Computed values

Within r²SCAN, WIr8 (space group I4/mmm) is found to have a permittivity at 633 nm (ε1) of -7.5 and a permittivity at 633 nm (ε2) of 49.